(11-20) Ga7Te10 surface (space group #155), outermost layer 2 Te, subsurface 2 Ga and Te, from the bulk band edges
functional: HSE
surface electron affinity χ: 4.04 eV